Computed values

Calculations on Hf1 O4 V1 (P2/c) with r²SCAN+U yield an average sound velocity vm of 4.03 km/s, a maximum speed of sound in any direction of 7.73 km/s, a minimum acoustic velocity v_min over all propagation directions of 3.38 km/s, a longitudinal acoustic impedance of the polycrystalline aggregate of 55.0 MRayl and a Cahill–Watson–Pohl κL,min at T = 300 K of 1.33 W m-1 K-1.
Calculations on Ga2BiSb (I-42d) with r²SCAN+rVV10 yield an average sound velocity vm of 2.36 km/s, a maximum speed of sound in any direction of 3.93 km/s, a minimum acoustic velocity v_min over all propagation directions of 1.77 km/s, a longitudinal acoustic impedance of the polycrystalline aggregate of 24.2 MRayl and a Cahill–Watson–Pohl κL,min at T = 300 K of 0.44 W m-1 K-1.
Calculations on AgIn3As2S2 (P-4m2) with r²SCAN+rVV10 yield an average sound velocity vm of 2.14 km/s, a maximum speed of sound in any direction of 4.35 km/s, a minimum acoustic velocity v_min over all propagation directions of 1.55 km/s, a longitudinal acoustic impedance of the polycrystalline aggregate of 21.4 MRayl and a Cahill–Watson–Pohl κL,min at T = 300 K of 0.48 W m-1 K-1.